crystal & symmetry & functional & result \\
\hline
CaCuGa & Imm2 & DFT (r2SCAN) & 3d-projected local density of states at the Fermi level per eV per calcium atom 0.40; 3d-projected local density of states at the Fermi level per eV per copper atom 0.11; 4s-projected local density of states at the Fermi level per eV per gallium atom 0.043; 4p-projected local density of states at the Fermi level per eV per gallium atom 0.76 \\
SrLaIn2 & P21/m & DFT (r2SCAN) & 4d-projected local density of states at the Fermi level per eV per strontium atom 0.30; 5d-projected local density of states at the Fermi level per eV per lanthanum atom 0.56; 4f-projected local density of states at the Fermi level per eV per lanthanum atom 0.062; 5s-projected local density of states at the Fermi level per eV per indium atom 0.012; 5p-projected local density of states at the Fermi level per eV per indium atom 0.46 \\
hexagonal Rh3CaB2 & P6/mmm & DFT (r2SCAN) & 3d-projected local density of states at the Fermi level per eV per calcium atom 0.091; 4d-projected local density of states at the Fermi level per eV per rhodium atom 0.20; 2p-projected local density of states at the Fermi level per eV per boron atom 0.099 \\
CuPS & Pnma & DFT (r2SCAN) & 3d-projected local density of states at the Fermi level per eV per copper atom 0.012; 3p-projected local density of states at the Fermi level per eV per phosphorus atom 0.051; 3p-projected local density of states at the Fermi level per eV per sulfur atom 0.018 \\
orthorhombic ZnCu2Ca2 & Immm & DFT (r2SCAN) & 3d-projected local density of states at the Fermi level per eV per calcium atom 0.60; 3d-projected local density of states at the Fermi level per eV per copper atom 0.094; 3d-projected local density of states at the Fermi level per eV per zinc atom 0.006 \\
monoclinic Au2Pd3Sc2 & C2/m & DFT (r2SCAN) & 3d-projected local density of states at the Fermi level per eV per scandium atom 0.62; 4d-projected local density of states at the Fermi level per eV per palladium atom 0.11; 5d-projected local density of states at the Fermi level per eV per gold atom 0.045 \\
monoclinic Pt4Rh2Ni3 & C2/m & DFT (r2SCAN) & 3d-projected local density of states at the Fermi level per eV per nickel atom 1.04; 4d-projected local density of states at the Fermi level per eV per rhodium atom 1.16; 5d-projected local density of states at the Fermi level per eV per platinum atom 0.70 \\
hexagonal ZnPdPr & P-62m & DFT (r2SCAN) & 5d-projected local density of states at the Fermi level per eV per praseodymium atom 1.02; 4d-projected local density of states at the Fermi level per eV per palladium atom 0.15; 3d-projected local density of states at the Fermi level per eV per zinc atom 0.007 \\
tetragonal IrNi3Hf2Si4 & P-4m2 & DFT (r2SCAN) & 5d-projected local density of states at the Fermi level per eV per hafnium atom 0.50; 3d-projected local density of states at the Fermi level per eV per nickel atom 0.25; 5d-projected local density of states at the Fermi level per eV per iridium atom 0.37; 3p-projected local density of states at the Fermi level per eV per silicon atom 0.14 \\
orthorhombic In2Zn9Ca3 & Immm & DFT (r2SCAN) & 3d-projected local density of states at the Fermi level per eV per calcium atom 0.57; 3d-projected local density of states at the Fermi level per eV per zinc atom 0.007; 5s-projected local density of states at the Fermi level per eV per indium atom 0.053; 5p-projected local density of states at the Fermi level per eV per indium atom 0.39 \\
trigonal Bi2SbSe3 & P-3m1 & r2SCAN+rVV10 & 6s-projected local density of states at the Fermi level per eV per bismuth atom 0.001; 6p-projected local density of states at the Fermi level per eV per bismuth atom 0.053; 5s-projected local density of states at the Fermi level per eV per antimony atom 0.010; 5p-projected local density of states at the Fermi level per eV per antimony atom 0.071; 4p-projected local density of states at the Fermi level per eV per selenium atom 0.010 \\
FeNi4Al & C2/m & DFT (r2SCAN) & 3d-projected local density of states at the Fermi level per eV per iron atom 0.53; 3d-projected local density of states at the Fermi level per eV per nickel atom 0.63; 3p-projected local density of states at the Fermi level per eV per aluminum atom 0.20 \\
tetragonal NiSc2Si2 & P4/mbm & DFT (r2SCAN) & 3d-projected local density of states at the Fermi level per eV per scandium atom 0.59; 3d-projected local density of states at the Fermi level per eV per nickel atom 0.37; 3p-projected local density of states at the Fermi level per eV per silicon atom 0.12 \\
tetragonal Y3C4 & P4/mnc & DFT (r2SCAN) & 4d-projected local density of states at the Fermi level per eV per yttrium atom 0.29; 2p-projected local density of states at the Fermi level per eV per carbon atom 0.13 \\
La2Ni7Al12 & P-6 & DFT (r2SCAN) & 5d-projected local density of states at the Fermi level per eV per lanthanum atom 0.52; 4f-projected local density of states at the Fermi level per eV per lanthanum atom 0.041; 3d-projected local density of states at the Fermi level per eV per nickel atom 0.31; 3p-projected local density of states at the Fermi level per eV per aluminum atom 0.21 \\
orthorhombic Al6Cu6Zr & Immm & DFT (r2SCAN) & 4d-projected local density of states at the Fermi level per eV per zirconium atom 1.36; 3d-projected local density of states at the Fermi level per eV per copper atom 0.091; 3p-projected local density of states at the Fermi level per eV per aluminum atom 0.26 \\